r2SCAN+rVV10 predicts that Pd(111) on top of Bi2O3(−101) has a film–substrate separation of 2.07 Å.
r2SCAN+rVV10 gives Tl(0001) on AlN(10−10) (wurtzite structure) a film–substrate separation of 2.56 Å.